DFT results

compound & symmetry & method & remark & net magnetic moment μ [μB/atom] \\
\hline
Au$_2$SbO$_3$ & Pnn2, no. 34 & r2SCAN+rVV10 & - & 0.00 \\
HfTiAl & P$\bar{3}$m1, no. 164 & DFT-r2SCAN & - & 0.26 \\
Ni$_4$In & Imma, no. 74 & DFT-r2SCAN & - & 0.31 \\
CuAuAsP$_3$ & P$\bar{1}$, no. 2 & r2SCAN+rVV10 & - & 0.00 \\
ScHf$_2$Ge$_2$ & P4/mbm, no. 127 & DFT-r2SCAN & - & 0.15 \\
Mn$_2$Co$_3$Ga & Cmmm, no. 65 & DFT-r2SCAN & - & 0.00 \\
LiCuRhF$_6$ & C2/c, no. 15 & r2SCAN+U & - & 0.00 \\
V$_6$PtGa & Pm$\bar{3}$, no. 200 & DFT-r2SCAN & - & 0.00 \\
NaOsCl5 & C2/c & r2SCAN+rVV10 & - & 0.00 \\
Sn$_2$GeAs$_4$ & P6$_3$/mmc, no. 194 & r2SCAN+rVV10 & - & 0.00 \\
Ca$_2$La$_3$Sn$_4$ & P2$_1$/c, no. 14 & DFT-r2SCAN & - & 0.10 \\
Rb$_2$LiNp$_3$S$_8$ & P1, no. 1 & r2SCAN+rVV10 & - & 0.57 \\
Hf$_3$InB$_4$ & P$\bar{6}$m2, no. 187 & DFT-r2SCAN & - & 0.00 \\
Eu3Dy2Si3 & I4/m & DFT-r2SCAN & 4f moments left out & 0.00 \\
Hg$_2$AsO$_3$ & P$\bar{3}$1m, no. 162 & r2SCAN+rVV10 & - & 0.00 \\
Sc4HfTiIn6 & I4/mmm & N12 & - & 0.00 \\
TaMn4Ir & F-43m & DFT-r2SCAN & - & 0.00 \\
Rb6In2NHS5 & P1 & r2SCAN+rVV10 & - & 0.00 \\
La$_3$Pt$_2$ & R$\bar{3}$m, no. 166 & r2SCAN+rVV10 & - & 0.06 \\
BaCoGaN2 & P21 & DFT-r2SCAN & - & 0.00 \\
Nb$_5$Sb$_2$Te$_2$ & C2/m, no. 12 & r2SCAN+rVV10 & - & 0.00 \\
Ba$_2$Sr$_2$La$_{12}$Ni$_{16}$Sn$_{29}$Sb$_3$ & Cmm2, no. 35 & DFT-PBEsol & - & 0.00 \\
Fe$_3$IrO$_6$ & Ia$\bar{3}$, no. 206 & DFT-HSE06 & - & 0.00 \\
CrV$_2$O$_5$ & Cc, no. 9 & DFT-HSE06 & - & 0.00 \\